Computed values

| compound | space group | method | remark | result |
|---|---|---|---|---|
| Mn2Co3Ga | #65 | DFT (PBEsol) | - | volume of the unit cell 133.9 Å³; number of formula units Z 2 |
| Cd3Al2S5Se | #146 | DFT (PBEsol) | - | unit-cell volume (hexagonal axes) 797.0 Å³; number of atoms in the cell 33; volume per atom 24.15 Å³ |
| BaSi | Cmcm | DFT (PBE) | - | cell volume 253.9 Å³; number of formula units Z 4; volume per atom 31.74 Å³ |
| AsI3 | R-3 | r2SCAN+rVV10 | - | volume of the unit cell (hexagonal axes) 909.0 Å³; number of formula units Z 6 |
| AlSbO4 (aluminum antimonate) | #152 | SevenNet-0 (machine-learned potential) | - | volume of the conventional unit cell (Z = 3) 291.8 Å³ |
| CaCu4Cd2 | I4/mmm | r2SCAN meta-GGA | - | conventional cell volume 237.3 Å³; number of formula units Z 2 |
| Ti4CN3 | #166 | r2SCAN meta-GGA | - | unit cell volume (hexagonal axes) 232.4 Å³; number of atoms in the cell 24 |
| Mg2BeO3 | #36 | r2SCAN meta-GGA | - | unit cell volume 234.0 Å³; number of atoms in the cell 24 |
| Pd2RhIn3 | P-3m1 | DFT (PBEsol) | - | cell volume 100.9 Å³; number of formula units Z 1 |
| rhombohedral perovskite cesium germanium triiodide | - | r2SCAN+rVV10 | - | volume of the conventional unit cell (hexagonal axes) 630.3 Å³; number of atoms in the cell 15 |
| In2AlP2As | Imm2 | DFT (PBE) | - | unit cell volume (Z = 2) 303.6 Å³ |
| Cu3AsS4 | P-43m | PET-MAD-S 1.6 (machine-learned potential) | - | unit cell volume (8 atoms) 180.0 Å³; volume per atom 22.50 Å³ |
| Y6AlGaSe4 | #12 | HSE06 hybrid DFT | - | conventional cell volume 593.5 Å³; number of formula units Z 2 |
| wurtzite aluminum arsenide | - | revTPSS | - | volume of the unit cell (4 atoms) 91.93 Å³ |
| Tb4PdGa12 | #229 | r2SCAN meta-GGA | - | cell volume 629.7 Å³; number of formula units Z 2 |
| Se (selenium) | #136 | SCAN+rVV10 | doubtful: the k-mesh, or the interpolation on it, may be too coarse | unit cell volume 106.7 Å³; number of atoms in the cell 4; volume per atom 26.68 Å³ |
| SnSb (tin antimonide) | #187 | PET-OMAD-S (machine-learned potential) | - | conventional cell volume 52.36 Å³; number of atoms in the cell 2 |
| Ga2AlSb3 | #119 | MACE-MPA-0 (machine-learned potential) | - | cell volume V (Z = 2) 357.8 Å³ |
| Rb2CrI6 | #225 | r2SCAN+U+rVV10 | - | cell volume 1390 Å³; number of formula units Z 4 |
| Sr3Pd2O5 | #71 | r2SCAN meta-GGA | - | cell volume V 293.8 Å³; number of formula units Z 2 |
| TaO(AsO4) | #14 | r2SCAN meta-GGA | - | volume of the unit cell 431.2 Å³; number of formula units Z 4 |
| Nd2Er3Te6 | #12 | r2SCAN+rVV10 | - | unit cell volume 698.1 Å³; number of formula units Z 2 |
| TaGe | #216 | BEEF-vdW | - | cell volume V 202.6 Å³; number of atoms in the cell 8; volume per atom 25.32 Å³ |
| K3Tl2Br5 | #139 | MACE-MPA-0 (machine-learned potential) | - | conventional cell volume 762.5 Å³; number of formula units Z 2 |
| TaGeAs | #107 | DFT (PBEsol) | - | volume of the unit cell 96.16 Å³; number of formula units Z 2 |
| LuCo2Ge2 | #69 | HSEsol | - | volume of the conventional unit cell 291.9 Å³; number of formula units Z 4; volume per atom 14.59 Å³ |
| LiMgSb | P63mc | DFT (PBEsol) | - | unit cell volume 142.3 Å³; number of atoms in the cell 6 |
| Th3P4-type Nd3Te4 | - | DFT (PBEsol) | - | conventional cell volume 826.6 Å³; number of formula units Z 4 |
| Li4Pt2PbGe | #115 | r2SCAN meta-GGA | - | unit cell volume (8 atoms) 121.2 Å³; volume per atom 15.15 Å³ |
| Zr2CuAuIn | Cmmm | AM05 | - | conventional cell volume (20 atoms) 376.7 Å³ |
| Fe5Pt6Al | #65 | r2SCAN meta-GGA | - | unit-cell volume 335.3 Å³; number of formula units Z 2 |
| SrAg2In2 | #12 | r2SCAN meta-GGA | - | unit-cell volume (10 atoms) 258.7 Å³ |